First-principles data

Q: What does rev-vdW-DF2 give for K2Tl2OBr2 in I4/mmm, #139?
A: The crystal density is 4.82 g cm⁻³ and the energy relative to the most stable decomposition products is 160 meV per atom.

Q: What does phonons alone in PBEsol, at 300 K give for InNbS2 in P63/mmc, #194?
A: The electron mean free path λ (300 K) is 5.9 nm.